compound, symmetry, theory, result
NiRh2Pt6, C2/m, r2SCAN meta-GGA, "resistivity × MFP, worst axis 18.2 ×10⁻¹⁶ Ω m²"
InZrSe3, P-3m1, r2SCAN+rVV10, atomic volume 27 A^3/atom
RbK2H3, P-3m1, r2SCAN meta-GGA, average Bader volume per Rb atom 31.2 Å³; average Bader volume per K atom 24.5 Å³; average Bader volume per H atom 21.4 Å³
CuZn2Al6, P-62m, MACE-MPA-0 (machine-learned potential), min. optical phonon freq. at Γ (imag. as negative) 68.83 cm^-1